First-principles data

According to r²SCAN, a (111)-oriented cubic cadmium pyroniobate surface [Fd-3m] has a surface energy per unit area of 1.19 J/m².
According to r²SCAN, a (001)-oriented scheelite-type SrZnF4 surface (terminated by 2 F, with SrZn beneath) has a surface energy per unit area of 0.54 J/m².
At the r²SCAN level, a (111)-oriented cubic Fr2Te surface [Fm-3m] shows a surface energy per unit area of 0.12 J/m².
At the r²SCAN level, a (001)-oriented orthorhombic CaPtGe2 surface [Cmcm] (terminated by half a layer of CaGe2, with Ge beneath) shows a surface energy per unit area of 1.18 J/m².
At the r²SCAN level, a (100)-oriented tetragonal La2Pd2Sn surface [P4/mbm] (15.6-Å-thick slab) shows a surface energy per unit area of 1.18 J/m².
At the r2SCAN+rVV10 level, a (001)-oriented tetragonal PbBi7O8Cl8 surface [P4mm] shows a surface energy per unit area of 0.20 J/m².
According to r²SCAN, a (10-11)-oriented CoSn-type RhPb surface (terminated by half a layer of Rh, with Pb beneath) has a surface energy per unit area of 1.10 J/m².
At the GGA-PBEsol level, a (010)-oriented monoclinic Ba6IrO2 surface [C2/m] (8.7-Å-thick slab) shows a surface energy per unit area of 0.38 J/m².
At the r²SCAN level, a (110)-oriented monoclinic Cd31SnSe24S8 surface [Cm] shows a surface energy per unit area of 0.33 J/m².
At the r²SCAN level, a (100)-oriented cubic TlUO3 surface [Pm-3m] (remark: may be polar) shows a surface energy per unit area of 0.86 J/m².
According to r²SCAN, a (20-21)-oriented hexagonal CaPd5 surface [P6/mmm] has a surface energy per unit area of 1.41 J/m².
According to r²SCAN, the (0001) surface of Zr2Fe3Al [P63/mmc] has a surface energy per unit area of 2.24 J/m².
According to r²SCAN, the (201) surface of PbLaO [P4/nmm] (remark: perhaps lowered by a distortion) has a surface energy per unit area of 0.66 J/m².
According to r²SCAN, a (001)-oriented tetragonal Rh2VSn surface [I4/mmm] (terminated by half a layer of Rh, with VSn beneath) has a surface energy per unit area of 2.11 J/m².
According to r²SCAN, a (221)-oriented cubic YPd3S4 surface [Pm-3n] has a surface energy per unit area of 0.83 J/m².
According to PET-MAD-S 1.6 (machine-learned potential), a (100)-oriented orthorhombic Hf2Nb2CN2 surface [Imm2] (6.6-Å-thick slab) has a surface energy per unit area of 1.82 J/m².
At the r²SCAN level, a (130)-oriented orthorhombic BaLu2O4 surface [Cmcm] shows a surface energy per unit area of 0.80 J/m².
At the r²SCAN level, a (0001)-oriented rhombohedral ZrTiN2 surface [R-3m] (terminated by half a layer of Zr, with N beneath) shows a surface energy per unit area of 3.07 J/m².
According to r2SCAN+rVV10, the (021) surface of Ag2TeSe3 [Cc] has a surface energy per unit area of 0.47 J/m².
According to r²SCAN, a (111)-oriented tetragonal VFe4Co surface [P4/mmm] has a surface energy per unit area of 2.79 J/m².
At the r²SCAN level, a (010)-oriented orthorhombic Mn3Al2B2 surface [Cmmm] (terminated by half a layer of Mn, with Al beneath) shows a surface energy per unit area of 1.80 J/m².
At the HSE level, a (101)-oriented tetragonal Ti3Mo2Al surface [P4/mmm] (12.1-Å-thick slab) (remark: doubtful: it includes the strain energy of another functional's geometry) shows a surface energy per unit area of 2.48 J/m².
At the HSE level, a (0001)-oriented rhombohedral Au2Cu3 surface [R-3m] (3.6-Å-thick slab) (remark: doubtful: it includes the strain energy of another functional's geometry) shows a surface energy per unit area of 1.26 J/m². Experimentally, Cu0.6Au0.4 (alloy) has a mean surface energy of 0.93 J/m² (1123 K).
At the r2SCAN+rVV10 level, a (01-12)-oriented rhombohedral Rb4CaBr6 surface [R-3c] (terminated by half a layer of Rb, with Br beneath) shows a surface energy per unit area of 0.29 J/m².